When Ga2PAs [Pmc21] is calculated with MACE-MPA-0+D3(BJ) (machine-learned potential), the cell volume V is 173.1 Å³ and the number of atoms in the cell is 8.

When Co5Cu2 [C2/m] is calculated with EAM (force field), the unit-cell volume is 158.6 Å³, the number of formula units Z is 2 and the volume per atom is 11.33 Å³.

We ran PBEsol on Au8Zn2Sn [C2/m] and found that its unit cell volume is 374.4 Å³ and its number of atoms in the cell is 22.

When Ag6Al8S15 [F23] is calculated with r2SCAN+rVV10, the unit cell volume is 2748 Å³, the number of atoms in the cell is 116 and the volume per atom is 23.69 Å³.

When BaLaTi2O6 [P4/mmm] is calculated with MACE-MPA-0 (machine-learned potential), the cell volume V (Z = 1) is 127.7 Å³ and the volume per atom is 12.77 Å³.

When Zn15Hf16RuO48 [P1] is calculated with HSE06, the unit cell volume is 933.6 Å³, the number of atoms in the cell is 80 and the volume per atom is 11.67 Å³.

When La4BiAs2Se [P2/m] is calculated with r2SCAN+rVV10, the cell volume V (Z = 1) is 246.4 Å³.

When PbMgSeTe [P2/m] is calculated with PET-MAD-S 1.6 (machine-learned potential), the unit-cell volume is 222.9 Å³ and the number of formula units Z is 2.